InGa$_2$AlO$_6$ (R-3, no. 148) was studied in DFT-PBEsol, where its conventional cell volume (hexagonal axes) equals 316.5 Å³ and its number of formula units Z equals 3.
Within r2SCAN+U+rVV10, CsRbMn$_2$Br$_6$ (C2/c, no. 15) is found to have a cell volume of 1522 Å³, a number of formula units Z of 4 and a volume per atom of 38.06 Å³.
Within DFT-PBEsol, Ag$_2$FeCuP$_2$O$_8$ (P-4, no. 81) is found to have a cell volume V of 183.6 Å³ and a number of atoms in the cell of 14.
Cd$_3$Sc$_2$SiO$_8$ (Cm, no. 8) was studied in SevenNet-0 (machine-learned potential), where its unit cell volume (28 atoms) equals 366.8 Å³.
Li$_3$AgBr$_4$ (I-42m, no. 121) was studied in DFT-PBEsol, where its unit cell volume (Z = 2) equals 407.5 Å³.
gallium antimonide-I was studied in DFT (LDA), where its cell volume (Z = 4) equals 221.1 Å³ and its volume per atom equals 27.64 Å³.
Lu$_2$ZrN$_2$ (Immm, no. 71) was studied in DFT-r2SCAN, where its volume of the conventional unit cell (Z = 2) equals 155.8 Å³.
LaPt (Cmcm) was studied in rev-vdW-DF2, where its cell volume (Z = 4) equals 199.8 Å³ and its volume per atom equals 24.98 Å³.